DFT results

Compound & Space group & Method & Remark & Result \\
\hline
V$_{5}$Cr$_{4}$Zn & P4/mmm, tetragonal & r2SCAN & - & net magnetic moment 0.00 μB per formula unit \\
TaIr$_{4}$Ga$_{3}$ & I4/mmm, tetragonal & PBEsol & - & total spin moment 0.00 μB per formula unit \\
HfSc$_{2}$MnRu$_{2}$ & I4/mmm, tetragonal & PBEsol & another spin order may be lower & magnetic moment 2.19 μB/formula unit \\
Ag2ZnSiO4 & Pc & r2SCAN & - & total magnetic moment 0.00 μB per formula unit \\
Be4OF6 & C2 & r2SCAN+rVV10 & - & net magnetic moment 0.00 μB/formula unit \\
RuNi$_{5}$Cu$_{2}$ & P-6m2, hexagonal & AM05 & another spin order may be lower & total spin moment 2.92 μB per formula unit \\
CuCrO$_{2}$ & R-3m, rhombohedral & PBE+U & - & net magnetic moment 0.00 μB per formula unit \\
Ni$_{2}$Ru$_{4}$Pt$_{3}$ & C2/m, monoclinic & r2SCAN & - & magnetic moment per formula unit 0.00 μB \\
BaSrNi$_{4}$V$_{4}$O$_{16}$ & I-4c2, tetragonal & r2SCAN+U & - & total spin moment 0.00 μB per formula unit \\
CoNiZnSi & F-43m, cubic & LDA & doubtful & magnetic moment per formula unit 0.00 μB \\
FeSnAl & I4mm, tetragonal & PBEsol+SOC & other calculations of this phase find no net moment & net moment per formula unit 1.00 μB \\
MgAgAs-type LuNiSb & - & r2SCAN+rVV10 & - & magnetic moment 0.00 μB per formula unit \\
Sr$_{4}$Fe$_{2}$In$_{2}$O$_{9}$ & Fmmm, orthorhombic & r2SCAN & - & total spin moment 0.00 μB per formula unit \\
ScCoPdAl & F-43m & mBEEF & other calculations of this phase find no net moment & magnetic moment 1.01 μB/formula unit \\
rutile MgF$_{2}$ & P4$_{2}$/mnm, tetragonal & r2SCAN & - & magnetic moment per formula unit 0.00 μB \\
Nd$_{2}$O$_{3}$ & R-3c, rhombohedral & HSE06 & 4f moments left out & magnetic moment per formula unit 0.00 μB \\